Simulation summary

Calculations on tetragonal RhCu6Au (P4/mmm, No. 123) with r²SCAN yield an atomic volume of 12.6 Å³ per atom.